First-principles data

## orthorhombic InVO4, +1.6% uniaxial strain along [100], other dimensions held
HSE06 results
computed band gap: 4.6 eV

## Fr2GeB4O9 (C2, monoclinic)
r²SCAN+SOC results
spin splitting of the valence band: 33 meV
conduction-band spin splitting Δc: 0.00 meV

## Zr5CSb3(21-30) slab (P6_3/mcm, hexagonal)
r²SCAN results
work function φ: 4.1 eV

## sanbornite (BaSi2O5), F_O, site 8d at 0.09 0.04 0.76, in the growth that favours it most
r²SCAN with HSE06 band edges results
formation energy in the +1 charge state with the Fermi level at the valence band maximum: -3.38 eV
formation energy in the 0 charge state with the Fermi level at the valence band maximum: 2.25 eV
formation energy in the -1 charge state with the Fermi level at the valence band maximum: 6.71 eV

## Mg-Hf-Pd-Au compound MgHfPdAu (F-43m, cubic)
r²SCAN results
optical absorption per unit volume of a small spherical particle in water between 400 and 700 nm: 29 μm²/μm³
optical absorption per unit volume of a small spherical particle in water between 700 and 1350 nm: 4.9 μm²/μm³

## HfVSn (P4/nmm)
r²SCAN results
5p orbital population per Sn atom (occupied states): 3.2
occupied Sn 5p band center relative to the Fermi level: -3.07 eV

## AcS (actinium sulfide) (Fm-3m, cubic)
r²SCAN+rVV10 results
real part of the dielectric function at 633 nm: -5.3
imaginary permittivity ε″ at 633 nm: 1.7

## BSe (R-3m, rhombohedral)
r²SCAN+rVV10 results
VB1–VB2 splitting: 0.99 eV

## Cs3TlNp2Se6 (cesium thallium neptunium selenide) (C2/m, monoclinic)
HSE06 results
computed band gap: 1.3 eV

## Li6Zn2In4Ga8Se12S5 (P3m1), gap: HSE06, wavelength: 589, thickness: 500
HSE06 (with r²SCAN's spin-orbit coupling added) results
computed band gap including spin-orbit coupling: 1.43 eV
computed band gap indirectness with SOC (E_dir − Eg): 0.00 eV

## Zr6MnTe2 (zirconium manganese telluride) (P-62m, hexagonal), (11-20) facet, Zr termination above 2 Zr and MnTe2
r²SCAN results
work function φ: 3.5 eV

## Sc-Ti-Ir compound ScTi5Ir6 (Immm, orthorhombic)
r²SCAN results
avg. Bader charge (Sc): 1.57 e
avg. Bader charge (Ti): 1.55 e
avg. Bader charge (Ir): -1.55 e